Be2C (Fm-3m): theory against experiment

### Heat capacity at 300 K
| source | value | notes |
|---|---|---|
| measured | 10.34 cal/(mol K) | heat capacity, 298.15 K |
| measured | 43.3 J/(mol K) | heat capacity, 298 K |
| PET-OMAD-S (machine-learned potential) | 38.79 J/(K mol Be2C) | calculated |
| DFT-PBE | 39.03 J/(K mol Be2C) | calculated |
| r2SCAN, quasi-harmonic to first order, at constant pressure | 39 J/(K mol Be2C) | calculated |
| PBEsol, quasi-harmonic to first order, at constant pressure, with the electrons' part, if any | 39 J/(K mol Be2C) | calculated |
| first-order quasi-harmonic phonons in HSE06 (with r2SCAN's k-mesh correction) | 38.1 J/(K mol Be2C) | calculated |
| DFT-PBEsol | 37.95 J/(K mol Be2C) | calculated |

### Density
| source | value | notes |
|---|---|---|
| measured | 2.44 g/cm³ | ceramic, true specific gravity |
| measured | 2.42 g/cm³ | - |
| measured | 2.4 g/cm³ | - |
| measured | 2.43 g/cm³ | antifluorite |
| DFT-r2SCAN | 2.47 g/cm³ | calculated |
| DFT-PBEsol | 2.486 g/cm³ | calculated |
| r2SCAN+rVV10 | 2.48 g/cm³ | calculated |
| DFT (LDA) | 2.57 g/cm³ | calculated |
| DFT-HSE06 | 2.5 g/cm³ | calculated |
| HSE06+D3 | 2.59 g/cm³ | calculated |
| DFT-PBE | 2.46 g/cm³ | calculated |

### Entropy at 300 K
| source | value | notes |
|---|---|---|
| measured | 16.3 J/(mol K) | standard entropy, 298 K |
| DFT-PBE | 19.51 J/(K mol Be2C) | calculated |
| PET-OMAD-S (machine-learned potential) | 19.28 J/(K mol Be2C) | calculated |
| DFT-PBEsol | 18.62 J/(K mol Be2C) | calculated |